Computed values

| Crystal | Symmetry | Theory | Result |
|---|---|---|---|
| NaBe4As2P | C2/m | SevenNet-0 (machine-learned potential) | volume of the conventional unit cell (16 atoms) 242.7 Å³; volume per atom 15.17 Å³ |
| BiCaO3 | No. 14 | hybrid DFT (HSE06) | volume of the conventional unit cell (20 atoms) 286.0 Å³ |